DFT results

crystal  space group  functional  calculated G0W0+SOC direct band gap [eV]  calculated offset of the smallest direct gap above the band gap in G0W0 with SOC [eV]
cubic ordered ZnSe0.75S0.25  P-43m, #215  G0W0 from r²SCAN (with r²SCAN's spin-orbit coupling added)  2.79  0.00